According to GFN1-xTB (tight binding), Sn6SiGe5 (space group #8) has a unit cell volume (24 atoms) of 671.9 Å³.

At the r2SCAN level, NaIrSn4 (space group #140) shows a conventional cell volume (Z = 4) of 591.6 Å³ and a volume per atom of 24.65 Å³.

According to r2SCAN, Rb2TlRuF6 (space group #225) has a volume of the conventional unit cell (Z = 4) of 765.7 Å³.

According to HSE06, B2Al4P5As (space group #156) has a cell volume (12 atoms) of 214.6 Å³ and a volume per atom of 17.88 Å³.

At the PBEsol level, Ni6Al5Ge (space group #65) shows a unit-cell volume of 282.6 Å³, a number of atoms in the cell of 24 and a volume per atom of 11.77 Å³.

At the PBE level, Sr2IrO4 (space group #139) shows a unit cell volume of 199.5 Å³, a number of formula units Z of 2 and a volume per atom of 14.25 Å³.

At the r2SCAN level, ilmenite LiNbO3 shows a unit-cell volume (hexagonal axes) of 334.2 Å³, a number of formula units Z of 6 and a volume per atom of 11.14 Å³.

According to PBE, Ca7Ge (space group #225) has a cell volume (32 atoms) of 1166 Å³.

At the PBE level, C54 TiSi2 (space group #70) shows a volume of the unit cell of 340.0 Å³ and a number of formula units Z of 8.

According to rSCAN, Mg3BN3 (space group P63/mmc) has a conventional cell volume (14 atoms) of 171.7 Å³ and a volume per atom of 12.27 Å³.

At the PBEsol level, PtPd2In3 (space group #123) shows a volume of the unit cell of 103.3 Å³ and a number of formula units Z of 1.

According to PET-OMat-S (machine-learned potential), LiGaS2 (space group #166) has a conventional cell volume (hexagonal axes) of 201.5 Å³, a number of formula units Z of 3 and a volume per atom of 16.79 Å³.

According to PBEsol, TlScOF2 (space group P4/mmm) has a cell volume V (Z = 1) of 72.30 Å³ and a volume per atom of 14.46 Å³.

According to HSE12s, ZrAuGe2 (space group P4/nmm) has a volume of the unit cell of 144.1 Å³ and a number of atoms in the cell of 8.

According to MACE-MPA-0 (machine-learned potential), CoMn (space group #62) has a unit cell volume of 84.75 Å³ and a number of atoms in the cell of 8.

At the r2SCAN level, Ta5NbMn4 (space group P4/mmm) shows a volume of the conventional unit cell (10 atoms) of 149.4 Å³ and a volume per atom of 14.94 Å³.